Simulation summary

rhombohedral Al3CoZr2 in R-3m; DFT (r2SCAN); formation energy from the elements -0.55 eV atom⁻¹
tetragonal Ge3InLa2Rh4 in P-4m2; DFT (r2SCAN); In 5s orbital occupancy per atom 1.1; band center ε_5s − EF of occupied In states -6.05 eV; In 5p orbital occupancy per atom 1.9; band center ε_5p − EF of occupied In states -3.37 eV; Ge 4s orbital occupancy per atom 1.3; band center ε_4s − EF of occupied Ge states -9.15 eV
FeN2 in Pnnm, on the lattice of RuN2; hybrid DFT (HSE06); calculated bandgap energy 0.00 eV
DyRh3B in Pm-3m; DFT (r2SCAN); Vzz at the Dy nucleus 0.00 ×10²¹ V/m²; Vzz at the Rh nucleus -3.89 ×10²¹ V/m²; electric field gradient asymmetry η at the rhodium nucleus 0.00; Vzz at the B nucleus 0.00 ×10²¹ V/m²
NbMoPt6 in Pmm2; DFT (r2SCAN); absorptive part of the interband relative permittivity at 0.5 eV 49; absorptive part of the interband relative permittivity at 0.75 eV 50; absorptive part of the interband relative permittivity at 1 eV 44; absorptive part of the interband relative permittivity at 1.25 eV 42; absorptive part of the interband relative permittivity at 1.5 eV 38; absorptive part of the interband relative permittivity at 2 eV 36
tetragonal BeMgP4Sn2 in I-4, Va_Sn center, 2d site at (0, 0.5, 0.75), at the chemical potential limit giving the lowest defect formation energy; r2SCAN with HSE06 band edges (remark: further charges may be stable); E_f(q = -4, EF = E_VBM) 9.95 eV
orthorhombic N9Si3Y5 in Cmce; DFT (r2SCAN); mass density 5.06 g/cm^3
NaCa2IO6 in P21/c, Dy on Ca's site, in equilibrium with the phases into which the crystal would decompose; r2SCAN with HSE06 band edges; formation energy with the Fermi level at midgap 0.67 eV
monoclinic Cd2PSb3Sn2 in C2; r2SCAN+rVV10; modulus of rigidity 22 GPa; Young's modulus E 58 GPa
monoclinic Ba8O2Pd in C2/m; r2SCAN+rVV10; resistivity–mean free path product along the worst axis 98.3 ×10⁻¹⁶ Ω m²; spin polarization of the current -25 %
Sr4Sn3O10 in I4/mmm, (001) surface, ending in O over Sr; DFT (r2SCAN); mean in-plane tensile surface stress 1.3 N/m
NaCdZn2F8 in I-4; hybrid DFT (HSE06); calculated Eg (direct) 0.28 eV
tetragonal BeI4Li2 (110) surface in I-42m; r2SCAN+rVV10; surface energy σ 0.23 J/m²
triclinic C10H12S4 in P-1; r2SCAN+rVV10; bulk modulus divided by modulus of rigidity 1.96; compressional wave velocity 3.72 km/s; transverse elastic wave velocity vt 2.05 km/s; mean acoustic wave velocity 2.28 km/s; characteristic Debye temperature Θ 310 K; κph,min 0.91 W/m-K